formula & symmetry & case & functional & remark & result \\
\hline
cubic intermetallic BaMg$_2$ & Fd-3m & - & r2SCAN meta-GGA & - & interband part of Im ε(ω) at a photon energy of 0.5 eV 70; interband part of Im ε(ω) at a photon energy of 0.75 eV 70; interband part of Im ε(ω) at a photon energy of 1 eV 33; interband part of Im ε(ω) at a photon energy of 1.25 eV 17; interband part of Im ε(ω) at a photon energy of 1.5 eV 20; interband part of Im ε(ω) at a photon energy of 2 eV 8.2 \\
Ni4ZnIn & C2/m & - & r2SCAN meta-GGA & - & nickel 3d density of states at the Fermi energy per eV per nickel atom 0.82; zinc 3d density of states at the Fermi energy per eV per zinc atom 0.015; indium 5s density of states at the Fermi energy per eV per indium atom 0.079; indium 5p density of states at the Fermi energy per eV per indium atom 0.24 \\
PbSe & Cmcm & - & HSE06+SOC & - & undoped a-axis Seebeck coefficient at 600 K 465 μV K⁻¹; undoped a-axis Seebeck coefficient at 900 K 355 μV K⁻¹; Seebeck tensor component S$_{bb}$ at 600 K without doping -822 μV K⁻¹; Seebeck tensor component S$_{bb}$ at 900 K without doping -647 μV K⁻¹; S$_c$ (undoped, 600 K) 106 μV K⁻¹; S$_c$ (undoped, 900 K) 104 μV K⁻¹ \\
rhombohedral strontium copper sulfide (SrCu$_3$S$_3$) & R-3 & - & r2SCAN meta-GGA & - & mean net atomic charge of Sr from Bader analysis 1.48 e; mean net atomic charge of Cu from Bader analysis 0.54 e; mean net atomic charge of S from Bader analysis -1.03 e \\
triclinic K$_2$GeO$_2$ & P-1 & - & r2SCAN meta-GGA & - & O 2p orbital occupancy per atom 5.1; occupied O 2p band centre relative to the VBM -3.16 eV \\
trigonal Zn$_3$MgSeTe$_3$ & P3m1 & - & PBEsol+D3(BJ) & doubtful: it includes the strain energy of another functional's geometry & ΔE$_f$ -0.4 eV/atom \\
orthorhombic Zn$_2$BaSiGe & Imm2 & - & GGA-PBEsol & - & calculated bandgap energy 0.0 eV \\
tetragonal intermetallic Sc$_2$AuAg & P4/mmm & - & vdW-DF-cx & - & calculated bandgap energy 0.0 eV \\
monoclinic silver manganese vanadium selenide (Ag$_2$MnV$_2$Se$_6$) & C2/m & - & r2SCAN meta-GGA & - & average QTAIM atomic volume of Ag 26.9 Å³; average QTAIM atomic volume of Mn 10.6 Å³; average QTAIM atomic volume of V 10.5 Å³; average QTAIM atomic volume of Se 28.4 Å³ \\
monoclinic intermetallic La$_3$CoIn & C2/m & - & r2SCAN meta-GGA & - & magnitude of e²qQ/h at the In site 90.7 MHz; highest nuclear quadrupole resonance frequency of indium 15.1 MHz \\
3R-tungsten diselenide & - & at 300 K & r2SCAN+rVV10 & - & phonon frequency below which 50% of the heat is carried 70 cm-1; phonon frequency below which 90% of the heat is carried 110 cm-1 \\
tetragonal intermetallic Ti$_5$Co$_4$Ir & P4/mmm & - & r2SCAN meta-GGA & - & density of states at the Fermi level with spin-orbit coupling 0.53 per eV per atom; SOC-corrected cohesive energy 5.34 eV/atom \\
infinite-layer FeSrO$_2$ & - & - & r2SCAN+U & - & Pugh ratio (K/G) 1.71; longitudinal sound velocity v$_L$ 6.27 km s⁻¹; transverse elastic wave velocity v$_t$ 3.59 km s⁻¹; average sound velocity 3.99 km s⁻¹; Debye temperature 495 K; κ$_{min}$ 1.3 W/(m K) \\
TiCuZn6 & P4/mmm & - & r2SCAN meta-GGA & - & m(Ti) 0.24 Bohr magnetons \\
Cs2NbOF5 & I4mm & - & r2SCAN+D3(BJ)-ATM & - & ΔE$_f$ -3.3 eV/atom \\
AgAu7Zn2 & I4/mmm & - & r2SCAN meta-GGA & - & CIELAB lightness 92; color coordinate a* -4; yellowness (b*) 17; CIELAB chroma C* 18 \\
orthorhombic Os$_4$Sr$_2$GeP$_3$ & Amm2 & - & GGA-PBEsol & - & ΔE$_f$ -0.6 eV/atom \\
triclinic C$_4$H$_6$N$_4$O$_3$S$_2$ & P-1 & - & r2SCAN+rVV10 & - & d$_{NN}$(H–N) 1.02 Å; d$_{NN}$(C–H) 1.09 Å; d$_{NN}$(C–O) 1.23 Å; d$_{NN}$(C–N) 1.30 Å; d$_{NN}$(O–S) 1.44 Å; d$_{NN}$(C–S) 1.72 Å \\
rhombohedral InYAgNaI$_6$ & R3 & - & HSE06 hybrid DFT & - & lowest zone-center optical phonon frequency (negative if imaginary) 25.23 cm-1 \\
cubic cesium silver promethium chloride (Cs$_2$AgPmCl$_6$) & Fm-3m & - & HSE06 hybrid DFT & 4f levels left out & calculated bandgap energy 5.2 eV \\
monoclinic intermetallic YAgZn & C2/m & - & r2SCAN meta-GGA & - & shear elastic modulus 21.8 GPa; modulus of elasticity 59.6 GPa; ν 0.37; ρ$_{calc}$ 6.97 g cm⁻³; B 75.6 GPa; elastic anisotropy index Aᵁ 0.80 \\
rhombohedral nickel disulfide (NiS$_2$) & R-3m & - & r2SCAN+rVV10 & - & d$_{NN}$(Ni–S) 2.25 Å \\
triclinic CrNaGe$_2$Cl$_8$ & P-1 & - & r2SCAN+U+rVV10 & - & Cr 3d orbital occupancy per atom 4.5; occupied Cr 3d band centre relative to the VBM -2.40 eV; Ge 4s orbital occupancy per atom 1.9; occupied Ge 4s band centre relative to the VBM -5.28 eV; Ge 4p orbital occupancy per atom 1.6; Cl 3p orbital occupancy per atom 5.4 \\
triclinic C$_9$H$_5$F$_3$MoO$_3$ & P1 & at 4 GPa & DFT-LDA & doubtful & m$_e$* 7.24 m_0 \\
C2H9N11O8 & C2/c & at 1.5 GPa & HSE06+D3(BJ) & - & m$_e$* 4.68 m_0 \\
tetragonal calcium iridium aluminum silicide (Ca$_2$Ir$_3$AlSi$_4$) & P-4m2 & - & r2SCAN meta-GGA & - & volume-specific absorption cross-section σ$_{abs}$/V of a small sphere in H₂O (400–700 nm) 25 μm²/μm³; volume-specific absorption cross-section σ$_{abs}$/V of a small sphere in H₂O (700–1350 nm) 4.8 μm²/μm³ \\
trigonal MgI$_2$(0001)/orthorhombic YCrO$_3$(110) heterointerface & - & - & r2SCAN+rVV10 with HSE06 band edges & - & valence band offset of MgI$_2$ with respect to YCrO$_3$ -1.43 eV; conduction band offset of MgI$_2$ with respect to YCrO$_3$ -1.72 eV \\
monoclinic AsS$_2$ & C2/m & - & r2SCAN meta-GGA & - & interlayer sliding barrier 1.27 meV Å⁻²; interlayer sliding barrier (at the harder gap if there are two) 1.27 meV Å⁻² \\
a-Zr$_{0.3333}$O$_{0.6667}$ & - & point defect Mg$_\text{Zr}$ & HSE06 hybrid DFT & this method failed its lab check; a learned potential made the glass & σ of ε(0/-1) − E$_{VBM}$ over sites 0.47 eV; σ of ε(-1/-2) − E$_{VBM}$ over sites 0.17 eV; σ of ε(0/-2) − E$_{VBM}$ over sites 0.19 eV \\
Ag2BiCuF8 & P-1 & - & r2SCAN+U & - & magnitude of the Ag spin magnetic moment with spin-orbit coupling 0.31 Bohr magnetons; magnitude of the Cu spin magnetic moment with spin-orbit coupling 0.77 Bohr magnetons \\
Se substituting for Si at the NiSi(212)/Si(001) interface & - & 0.56×10¹⁴ per cm² & r2SCAN meta-GGA & the contact is strongly strained; an idealized interface; this method failed its lab check & E$_{seg}$ (from bulk Si) -1.48 eV; bulk-to-interface segregation energy ΔE$_{seg}$ (NiSi bulk reference) -1.36 eV \\
tetragonal vanadium mononitride (VN) & I4$_1$md & - & HSE06+SOC & - & intrinsic Seebeck coefficient at room temperature with DOS scattering 566 μV K⁻¹; intrinsic Seebeck coefficient at 600 K with DOS scattering 298 μV K⁻¹; intrinsic Seebeck coefficient at 900 K with DOS scattering 213 μV K⁻¹ \\